Simulation summary

## AlTeS2 in R-3m
r²SCAN results
D(E_F) with spin-orbit interaction: 0.29 per eV per atom

## Sc5Ni2Pt in I4/mcm
r²SCAN results
D(E_F) with spin-orbit interaction: 1.13 per eV per atom
atomization energy per atom with SOC: 4.91 eV/atom

## YAu2Ge in Cmcm
r²SCAN results
D(E_F) with spin-orbit interaction: 0.37 per eV per atom

## HfIrCu4 in F-43m
r²SCAN results
D(E_F) with spin-orbit interaction: 0.86 per eV per atom
atomization energy per atom with SOC: 4.96 eV/atom